DFT results

Q: What does r²SCAN+rVV10 give for FrLiMnSe2 [I-4m2, no. 119]?
A: The electric field gradient V_zz at Fr is -8.84 ×10²¹ V/m², the asymmetry parameter of the electric field gradient at Fr is 0.00, the electric field gradient V_zz at Li is 0.012 ×10²¹ V/m², the asymmetry parameter of the electric field gradient at Li is 0.01, the unsigned quadrupole coupling constant (QCC) of Li is 0.012 MHz and the highest Li NQR frequency is 0.006 MHz.

Task: estimate the r2SCAN result for Cu2Cr3GeS8 [R-3m, no. 166].
Answer: magnetic moment 0.0 Bohr magnetons per atom

Task: estimate the DD-RSH-CAM result for a substitutional W impurity at the Nb site (WNb) in Ag3NbSe2S2 [Cmm2, no. 35].
Answer: (1+/0) charge transition level above the VBM 1.24 eV, (1+/0) charge transition level below the CBM 1.73 eV, (0/1−) charge transition level above the VBM 2.46 eV and (0/1−) charge transition level below the CBM 0.52 eV

Task: estimate the r2SCAN result for Pd5ZnSb [P4/mmm, no. 123].
Answer: R(450 nm) 59 %, R(550 nm) 64 %, R(633 nm) 64 % and R(650 nm) 63 %

Task: estimate the HSE06 result for a substitutional Cu impurity at the Zn site (CuZn) in ZnCN2 (zinc carbodiimide) [I-42d, no. 122].
Answer: (1+/0) charge transition level above the VBM 0.06 eV, (1+/0) charge transition level below the CBM 4.86 eV, (0/1−) charge transition level above the VBM 2.25 eV and (0/1−) charge transition level below the CBM 2.67 eV

Q: What does r²SCAN with spin–orbit coupling give for Ti2MnPt3 [P4/mmm, no. 123]?
A: The orbital moment of Ti for c-axis magnetisation is 0.005 Bohr magnetons and the Ti orbital magnetic moment (spin quantization axis along a) is 0.007 Bohr magnetons.

Q: What does r2SCAN give for Hf2TiNi3PdAs4 [Pm, no. 6]?
A: The average Bader volume of Hf is 13.3 Å3, the average Bader volume of Ti is 10.4 Å3, the average Bader volume of Ni is 12.7 Å3, the average Bader volume of Pd is 18.5 Å3 and the average Bader volume of As is 20.4 Å3.

Task: estimate the MACE-MPA-0 (machine-learned potential) result for ZrPd2Zn2 [P4/mbm, no. 127].
Answer: lowest Γ-point phonon frequency excluding acoustic modes (imaginary reported as negative) 38.97 cm^-1

Task: estimate the r²SCANh result for Tl2Pb2ZrO5 [C2/m, no. 12].
Answer: theoretical E_gap 1.9 eV

Q: What does r2SCAN give for Ti2Ta6V [C2/m, no. 12]?
A: The ρλ along the worst axis is 12.4 ×10⁻¹⁶ Ω m².

Task: estimate the r2SCAN result for a (100) slab of Rh3SnB [P4/mbm, no. 127].
Answer: surface formation energy 1.7 J/m^2

Task: estimate the MACE-MPA-0 (machine-learned potential) result for HfSiO4 [Cmmm] (-2.4% biaxial strain in the (010) plane).
Answer: ΔE vs. the undeformed cell 27.62 meV/atom and half-trace of the in-plane stress tensor (compression negative) -19.24 GPa

Q: What does r2SCAN give for TaGe2 [P4/nmm]?
A: The free-carrier plasma frequency is 4.28 eV, the rms band velocity at the Fermi level is 5.94 ×10⁵ m/s, the ρλ is 16.6 ×10⁻¹⁶ Ω m², the lowest plasma frequency ω_p is 2.37 eV, the ħω_p (max) is 4.96 eV and the ρ × λ (best axis) is 12.2 ×10⁻¹⁶ Ω m².

Q: What does LDA give for NaCu3Se2 [P-3m1, no. 164] (remark: doubtful: it relaxed to a cell whose proportions differ from the given one's by over 8%)?
A: The electron effective mass is 0.33 m₀.

Task: estimate the r2SCAN result for BaPt2Au [P63/mmc, no. 194].
Answer: magnetic moment 0.0 Bohr magnetons per atom

Q: What does r2SCAN give for Cs2NaLuF6 [Fm-3m, no. 225]?
A: The modulus of rigidity (G) is 21.5 GPa, the Young's modulus E is 54.5 GPa, the Poisson coefficient is 0.27, the ρ_calc is 5.32 g cm⁻³, the bulk modulus (K) is 39.2 GPa and the elastic anisotropy (universal index) is 0.00.

Q: What does r²SCAN+rVV10 give for a substitutional Rh impurity at the Hf site (RhHf) in monoclinic hafnium dioxide [P21/c, no. 14] (1 of 8 replaced) (remark: doubtful: it includes the strain energy of another functional's geometry)?
A: The substitution energy is 10.1 eV.

Q: What does MACE-MPA-0 (machine-learned potential) give for IrCuAl4 [C2/m, no. 12]?
A: The E_f is -0.4 eV atom⁻¹.

Q: What does r2SCAN give for HfZr2C [R3m, no. 160]?
A: The E_f is -0.5 eV atom⁻¹.

Q: What does r²SCAN+rVV10 give for CsNaS [P4/nmm, no. 129]?
A: The splitting of the top two valence bands is 0.00 eV.

Task: estimate the r²SCAN with spin–orbit coupling result for holes in the valence band of SrZnO2 (strontium zincate) [P3121, no. 152].
Answer: absolute Seebeck coefficient S(T = 900 K) at doping level N = 1e+18 cm⁻³ 867 uV/K, absolute Seebeck coefficient S(T = 900 K) at doping level N = 1e+19 cm⁻³ 669 uV/K, absolute Seebeck coefficient S(T = 900 K) at doping level N = 1e+20 cm⁻³ 471 uV/K and absolute Seebeck coefficient S(T = 900 K) at doping level N = 1e+21 cm⁻³ 274 uV/K

Task: estimate the PBEsol result for Sc3AsS2 [Immm] (remark: without LO-TO splitting).
Answer: maximum zone-center phonon frequency (no LO-TO splitting) 315 cm^-1

Q: What does r²SCAN+SOC give for SrYMg4Pt2 [Amm2, no. 38] (-1% [100] uniaxial strain)?
A: The N(E) within ~0.2 eV of E_F is 0.550 states/eV per atom.

Task: estimate the r2SCAN result for TaWZr2C4 [R-3m, no. 166].
Answer: N(E) within ~0.2 eV of E_F 0.290 states/eV per atom